Computed values

Ti2Co3Mg2 [R3m] / DFT (r2SCAN) / conventional cell volume (hexagonal axes): 313.3 Å³ / number of atoms in the cell: 21
antiperovskite Sr3NBi / PBEsol+D3(BJ) / conventional cell volume (5 atoms): 133.3 Å³
white tin (tin) / PET-OMat-S (machine-learned potential) / conventional cell volume (4 atoms): 113.9 Å³
Al2SnO5 [#62] / DFT (PBE) / conventional cell volume: 387.7 Å³ / number of atoms in the cell: 32 / volume per atom: 12.11 Å³
TbCrC2 [#62] / DFT (r2SCAN) / conventional cell volume: 193.8 Å³ / number of formula units Z: 4
Pb2Zr2Se3Te3 [#38] / DFT (PBEsol) / conventional cell volume: 633.0 Å³ / number of atoms in the cell: 20
YAg2 [#139] / MACE-MPA-0 (a learned potential that was trained on PBE), at its own relaxed structure and not DFT's / conventional cell volume (6 atoms): 130.8 Å³
scandium monotelluride (ScTe) [#194] / WC / conventional cell volume: 195.0 Å³ / number of formula units Z: 4 / volume per atom: 24.38 Å³
KZn2AlO4 [#121] / hybrid DFT (HSE06) / conventional cell volume: 201.9 Å³ / number of formula units Z: 2
Sb3Te2 [R-3m] / hybrid DFT (HSE06) / conventional cell volume (hexagonal axes): 469.1 Å³ / number of atoms in the cell: 15
TaCd3 [#221] / DFT (PBE) / conventional cell volume (Z = 1): 79.46 Å³
TiNi2Si2 [#139] / DFT (PBEsol) / conventional cell volume (10 atoms): 126.2 Å³ / volume per atom: 12.62 Å³
rock salt ytterbium arsenide / DFT (PBEsol) / conventional cell volume (Z = 4): 184.8 Å³
PbSiO4 [#17] / HSE12 / conventional cell volume: 221.2 Å³ / number of formula units Z: 2
Na2BaPuBr8 [#10] / r2SCAN+rVV10 / conventional cell volume (Z = 1): 415.4 Å³
PtAg5 [#65] / N12 / conventional cell volume: 200.0 Å³ / number of formula units Z: 2
diamond cubic Si [Fd-3m] / MEAM (force field) / conventional cell volume: 159.8 Å³ / number of atoms in the cell: 8
V12IrRh3 [#202] / DFT (r2SCAN) / conventional cell volume: 859.9 Å³ / number of formula units Z: 4
Mg4Zn3HgF8 [#166] / PET-MAD-S 1.6 (machine-learned potential) / conventional cell volume (hexagonal axes): 786.6 Å³ / number of formula units Z: 3
A-gadolinium oxide / DFT (PBEsol) / conventional cell volume (5 atoms): 69.39 Å³ / volume per atom: 13.88 Å³
phospham (PN2H) [#19] / DFT (r2SCAN) / conventional cell volume (Z = 4): 154.9 Å³
Ni3Sn2Sb2 [#8] / PET-OMat-S (machine-learned potential) / conventional cell volume (Z = 2): 258.6 Å³ / volume per atom: 18.47 Å³
half-Heusler TiRuSb [#216] / DFT (PBE) / conventional cell volume: 233.3 Å³ / number of formula units Z: 4
BSbO4 [I-4] / DFT-LDA / conventional cell volume: 151.4 Å³ / number of atoms in the cell: 12
Ca2ZnSb2 [C2/m] / MACE-MPA-0 (machine-learned potential) / conventional cell volume (20 atoms): 554.3 Å³
stannite Cu2HgSiTe4 / HSEsol / conventional cell volume (16 atoms): 435.0 Å³
BiInS3 [#62] / HSE06+D3 / conventional cell volume (20 atoms): 456.2 Å³
PtTeSe [#156] / r2SCAN+D4 / conventional cell volume: 68.43 Å³ / number of formula units Z: 1
SrSnF4 [P4/mmm] / DFT (r2SCAN) / conventional cell volume: 97.80 Å³ / number of formula units Z: 1
double perovskite Ba2ScTaO6 / hybrid DFT (HSE06) / conventional cell volume (40 atoms): 555.6 Å³
TaW3C4 [P-6m2] / DFT (r2SCAN) / conventional cell volume (8 atoms): 85.28 Å³
La2HfZrN2O4 [#5] / SevenNet-0 (machine-learned potential) / conventional cell volume (20 atoms): 285.5 Å³